Simulation summary

crystal  space group  functional  result
Y2O2Te  P-3m1  r2SCAN meta-GGA  volume of the unit cell (Z = 1) 95.05 Å³; volume per atom 19.01 Å³
TaGe  P63/mmc  SevenNet-l3i5 (machine-learned potential)  volume of the unit cell (Z = 2) 86.40 Å³
iron(II) pyroborate  P-1  r²SCAN+rVV10  volume of the unit cell (18 atoms) 177.5 Å³
CoRu₃In  Cm  r2SCAN meta-GGA  volume of the unit cell (Z = 4) 292.0 Å³
CVMo  P2/m  GGA-PBEsol  volume of the unit cell 68.70 Å³; number of formula units Z 2; volume per atom 11.45 Å³
GaAl₃P₂Sb₂  Cm  HSE06 hybrid DFT  volume of the unit cell (16 atoms) 391.7 Å³
rock salt magnesium telluride  -  r²SCAN+rVV10  volume of the unit cell (8 atoms) 208.1 Å³
TaMoNiB₂  Imm2  r2SCAN meta-GGA  volume of the unit cell (Z = 2) 105.9 Å³; volume per atom 10.59 Å³
Nb2AlN  P63/mmc  HSE06 hybrid DFT  volume of the unit cell (8 atoms) 109.9 Å³
WCu  R-3m  MACE-MPA-0 (machine-learned potential)  volume of the unit cell (hexagonal axes) 85.89 Å³; number of atoms in the cell 6
BaBi₂O₆  P-31m  HSE06 hybrid DFT  volume of the unit cell 156.1 Å³; number of atoms in the cell 9
Rh2O3(III)-type diindium trioxide  -  r2SCAN meta-GGA  volume of the unit cell 501.4 Å³; number of atoms in the cell 40
Ba2CuNiGe6  Amm2  r²SCAN+SOC  volume of the unit cell 415.1 Å³; number of formula units Z 2
FeTiO4  I41md  r²SCAN+U  volume of the unit cell (Z = 4) 246.7 Å³
Ag3TeS  P-1  r2SCAN meta-GGA  volume of the unit cell (Z = 2) 229.8 Å³
B₇N₂P₃As₂  Imm2  PET-OMat-S (machine-learned potential)  volume of the unit cell (Z = 2) 296.5 Å³